At the r²SCAN level, BaGdO (#129) shows a volume of the unit cell (Z = 12) of 1269 Å³.